Computed values

r2SCAN+rVV10 run on Ba2LaAlSe5 (Cmc21), (010) surface, ending in LaSe over Se, from the bulk band edges finished: surface electron affinity χ = 3.2 eV
r2SCAN with HSE06 band edges run on PbAs2O6 (P-31m), missing As atom (v_{As}), under the most favorable growth conditions for the defect finished: formation energy (charge -5, Fermi level at VBM) = 14.83 eV